{"compound": "HfSnO4", "space_group": "P-4m2", "method": "r²SCAN+SOC", "unit cell volume (6 atoms) [Å³]": 67.80}
{"compound": "germanium ditelluride", "space_group": "P41212", "method": "AM05", "unit cell volume (12 atoms) [Å³]": 398.6}